1. BaPdAuBi2 (P21/m, no. 11): r²SCAN+rVV10 permittivity at 633 nm (ε1) -0.68, permittivity at 633 nm (ε2) 13
2. Ir2ZnGe (P4/mmm, no. 123): DFT-r2SCAN electrons per atom (filled shells, Ge 4p) 2.9, band centre from the Fermi level (filled shells, Ge 4p) -5.84 eV
3. CdSnSbP (Cc, no. 9): r²SCAN + spin-orbit coupling (remark: The undoped crystal's own electrons and holes change the coefficient by 10 μV/K or more up to 10¹⁸ per cm³ at 600 K and up to 10¹⁹ at 900 K, and the second set's often at heavier doping and lower temperature too. Those values, of which some even have their sign reversed, hang on the gap, and on giving electrons and holes the same relaxation time. r2SCAN usually makes a gap too narrow. HSE06 gives these bands a gap of 0.56 eV) undoped carriers of each sign (300 K) 7.4e+15 per cm³, undoped carriers of each sign (600 K) 3.2e+17 per cm³, undoped carriers of each sign (900 K) 1.8e+18 per cm³
4. Ba2Ta6O15(TeO3)2 (C2/m, no. 12), holes in the valence band: HSE06 + spin-orbit coupling highest power factor over relaxation time (300 K) 12 ×10¹⁰ W/(m K² s), highest power factor over relaxation time (600 K) 18 ×10¹⁰ W/(m K² s), highest power factor over relaxation time (900 K) 20 ×10¹⁰ W/(m K² s)